First-principles data

crystal, theory, remark, work of separation [J/m²]
hexagonal WN(10-12) on top of orthorhombic SiB3(100), r²SCAN+rVV10, this method failed a lab check: work of separation, 4.30